{"formula": "Cd₂Zn₃O₅", "sg": "Imm2, orthorhombic", "xc": "GGA-PBEsol", "volume of the unit cell [Å³]": 267.9, "number of atoms in the cell": 20, "volume per atom [Å³]": 13.39}